Calculated properties

According to r²SCAN+U, CoV₂O₆ (cobalt(II) metavanadate) [C2/c] has a cell volume (Z = 4) of 373.3 Å³ and a volume per atom of 10.37 Å³.
According to r²SCAN+rVV10, MgZn₂Cl₆ [Pmmn] has a unit-cell volume of 437.6 Å³ and a number of formula units Z of 2.
According to PBEsol, ScInN₂ [P4/nmm] has a conventional cell volume of 94.73 Å³, a number of formula units Z of 2 and a volume per atom of 11.84 Å³.
According to r²SCAN, La₂In₂SiGe₃ [P3m1] has a cell volume (8 atoms) of 197.8 Å³.
According to r²SCAN, Li₅La₃ [P4/mmm] has a unit cell volume of 216.7 Å³ and a number of atoms in the cell of 8.
According to PET-OMAD-S (machine-learned potential), CdHgSeTe [Pmm2] has a unit-cell volume of 125.6 Å³ and a number of formula units Z of 1.
According to PBEsol, Bi₂O₂Se (bismuth oxyselenide) [C2/c] has a volume of the conventional unit cell (20 atoms) of 386.7 Å³.
At the HSEsol level, K40BiCu7O16Se8 [Imm2] shows a conventional cell volume (Z = 2) of 3843 Å³.
According to PET-OMat-S (machine-learned potential), Ga₂Al₃PSb₄ [R3m] has a unit-cell volume (hexagonal axes) of 843.2 Å³, a number of formula units Z of 3 and a volume per atom of 28.11 Å³.
At the LDA level, HfZr₃O₄S₂Te₂ [P1] shows a volume of the conventional unit cell of 195.5 Å³, a number of formula units Z of 1 and a volume per atom of 16.29 Å³.
At the PET-OMat-S (machine-learned potential) level, MoPd2 [Cmcm] shows a unit-cell volume (Z = 4) of 181.2 Å³.
At the PBEsol level, Zn3MoN4 [P21] shows a cell volume (16 atoms) of 196.0 Å³.
According to r²SCAN, MgHg3S3Te [P3m1] has a volume of the unit cell (16 atoms) of 439.4 Å³.
According to HSE03+SOC, TiB₃ [C2/m] has a unit-cell volume of 134.4 Å³ and a number of atoms in the cell of 16.
According to MACE-MPA-0 (machine-learned potential), HfSiC₂ [R3m] has a unit cell volume (hexagonal axes) of 161.4 Å³ and a number of atoms in the cell of 12.
According to r²SCAN+rVV10, Cu2SiS3 [Imm2] has a unit cell volume (Z = 2) of 206.9 Å³.
According to PET-OMAD-S (machine-learned potential), Cd₂SnSe₄ [I4̄] has a unit cell volume of 387.5 Å³, a number of atoms in the cell of 14 and a volume per atom of 27.68 Å³.
At the PBEsol level, InGaAl2N3P [Imm2] shows a conventional cell volume (32 atoms) of 445.2 Å³.
According to r²SCAN, Ni₃InH [Pm3̄m] has a unit cell volume (Z = 1) of 51.85 Å³.
At the PBEsol level, chalcopyrite cadmium tin diarsenide [I4̄2d] shows a volume of the unit cell of 448.7 Å³ and a number of formula units Z of 4.
At the PBE0 level, K2Mo2O7 [P-1] shows a cell volume V of 363.0 Å³ and a number of atoms in the cell of 22.
At the r²SCAN level, RbKWO4 [C2/m] shows a conventional cell volume (28 atoms) of 538.2 Å³ and a volume per atom of 19.22 Å³.
At the r²SCAN level, ZrTi₂C [Cmmm] shows a cell volume V of 127.7 Å³ and a number of atoms in the cell of 8.
At the SCAN+rVV10 level, ScAl₃N₄ [Pm] shows a conventional cell volume of 90.03 Å³ and a number of atoms in the cell of 8.
At the PBE level, fcc platinum shows a unit cell volume of 62.55 Å³ and a number of atoms in the cell of 4.
At the BEEF-vdW level, SrCdAl₄ [Cmmm] shows a unit-cell volume (12 atoms) of 273.4 Å³ and a volume per atom of 22.79 Å³.
According to PBEsol, B3 aluminium antimonide has a unit cell volume of 233.1 Å³ and a number of atoms in the cell of 8.
According to r²SCAN, HfZrO₄ (hafnium zirconate) [P4̄m2] has a unit-cell volume (6 atoms) of 66.68 Å³.
According to vdW-DF3-opt2, NaGe₃P₃ [Pmc2₁] has a cell volume of 314.2 Å³, a number of atoms in the cell of 14 and a volume per atom of 22.44 Å³.
At the PET-MAD-S 1.6 (machine-learned potential) level, Li₂TaNbO₆ [R3] shows a volume of the conventional unit cell (hexagonal axes) of 314.9 Å³, a number of atoms in the cell of 30 and a volume per atom of 10.50 Å³.
At the r²SCAN level, MnCuAl [I4mm] shows a unit cell volume (6 atoms) of 81.24 Å³.
At the PBEsol level, KYbSe₂ (potassium ytterbium selenide) [P6₃/mmc] shows a unit cell volume of 217.8 Å³ and a number of formula units Z of 2.